Calculated properties

crystal & symmetry & functional & result \\
\hline
RuTe2 & Pa-3 & PBEsol & volume of the conventional unit cell 267.2 Å³; number of formula units Z 4 \\
monoclinic Hf2IrSi2 & C2/m & PBEsol & volume of the conventional unit cell (Z = 4) 325.5 Å³ \\
rhombohedral Ba3Ga2O6 & R-3c & SevenNet-0+D3(BJ) (machine-learned potential) & volume of the conventional unit cell (hexagonal axes, Z = 6) 1206 Å³ \\
Cs3PbCd2Br9 & P-3m1 & r²SCAN+rVV10 & volume of the conventional unit cell 531.5 Å³; number of formula units Z 1 \\